BaBi2SnS6 [R3]
functional: r²SCAN+rVV10
field gradient Vzz (Ba): 8.60 ×10²¹ V/m²
field gradient's asymmetry (Ba): 0.00
quadrupole coupling size (Ba): 49.1 MHz
highest NQR line (Ba): 24.5 MHz
field gradient Vzz (Sn): -0.72 ×10²¹ V/m²
field gradient's asymmetry (Sn): 0.00

La2O [P4/mmm]
functional: HSE06 hybrid DFT
theoretical band gap: 0.00 eV

NbV8Al2 [C2/m]
functional: r2SCAN meta-GGA
states at the Fermi level: 0.86 per eV per atom

Hf6FeSi2 [P-62m]
functional: r²SCAN+SOC
orbital moments (spins along a, Fe): 0.032 μB

LaYSe3 [Pnma]
functional: HSE06 hybrid DFT
theoretical least direct gap: 1.25 eV

alpha-tetraarsenic tetrasulfide
functional: r²SCAN+rVV10
density: 3.57 g/cm³
energy above competing phases: -11 meV/atom
cohesive energy: 3.22 eV/atom
measured: density 3.56 g/cm³ (realgar, specific gravity)

Ga2TeS4 [I4/m]
functional: r²SCAN+rVV10
mean phonon frequency (Ga): 179 cm-1
mean phonon frequency (Te): 97 cm-1
mean phonon frequency (S): 253 cm-1

RuNi2Al3 [P4/mmm]
functional: HSE06 hybrid DFT
density of states within about 0.2 eV of the Fermi level: 0.234 states/eV per atom
shear modulus (Hill average): 110.1 GPa
Young's modulus (Hill average): 275.8 GPa
elastic constant C11: 306.8 GPa
elastic constant C12: 142.7 GPa
elastic constant C13: 102.6 GPa

Ti2MoAl5 [P4/mmm]
functional: rev-vdW-DF2
density of states within about 0.4 eV of the Fermi level: 0.710 states/eV per atom

CdTiTeO6 [P312]
functional: DFT (PBEsol)
lowest optical phonon at the zone centre (negative if imaginary): 78.82 cm⁻¹
mean electronic relative permittivity: 5.003
long-wavelength refractive index (mean over directions): 2.237
birefringence (extraordinary less ordinary index): -0.331

CoTeO4 [P21/c]
functional: r²SCAN+U
energy of formation: -1.26 eV/atom

Ag3NbO4 [Imm2]
functional: r2SCAN meta-GGA
remark: doubtful: it relaxed to a cell whose proportions differ from the given one's by over 8%; without LO-TO splitting
top optical phonon: 861 cm-1

Zr4VMn6Si [P-3m1]
functional: r2SCAN meta-GGA
shear modulus: 76 GPa
Young's modulus: 179 GPa

Sr2RhF7 [P21/c]
functional: r2SCAN meta-GGA
rms displacement along one axis at 298 K (Sr): 0.100 Å
rms displacement along one axis at 298 K (Rh): 0.082 Å
rms displacement along one axis at 298 K (F): 0.119 Å

Cs2Sc2As2O [I4/mmm]
functional: rev-vdW-DF2
energy of formation: -1.58 eV/atom

BaPt2Ga2 [P21/c]
functional: r2SCAN meta-GGA
energy of formation: -0.92 eV/atom